DFT results

* SrHfS3 in P3m1: LDA unit-cell volume (Z = 1) 109.6 Å³
* NiPt3Si8 in Pm-3m: r2SCAN+rVV10 unit-cell volume (12 atoms) 182.0 Å³
* AlMoO12P3 in P21/c: r²SCAN unit-cell volume (68 atoms) 841.2 Å³
* AlGaP2 in P-4m2: CHGNet 0.3.0 (machine-learned potential) unit-cell volume 83.60 Å³, number of formula units Z 1, volume per atom 20.90 Å³
* Mg2Ru2O8ClF in Cm: SevenNet-l3i5 (machine-learned potential) unit-cell volume (Z = 2) 506.3 Å³, volume per atom 18.08 Å³
* TiCoGa5 in I4/mmm: r²SCAN unit-cell volume (Z = 4) 422.2 Å³, volume per atom 15.08 Å³
* Ni6SnTe2 in I-4m2: r²SCAN unit-cell volume (Z = 2) 286.2 Å³
* As4LaSc3 in Cmmm: r²SCAN unit-cell volume 366.4 Å³, number of atoms in the cell 16
* AlLu2Mn3 in R-3m: r²SCAN unit-cell volume (hexagonal axes) 341.3 Å³, number of formula units Z 3
* AgP2 in P21/c: PET-OMAD-S (machine-learned potential) unit-cell volume 219.7 Å³, number of atoms in the cell 12, volume per atom 18.31 Å³
* AuCuIn6La2 in Amm2: r²SCAN unit-cell volume 494.8 Å³, number of formula units Z 2, volume per atom 24.74 Å³
* GeLiZr in P4/nmm: r2SCAN+D4 unit-cell volume (Z = 2) 104.8 Å³, volume per atom 17.46 Å³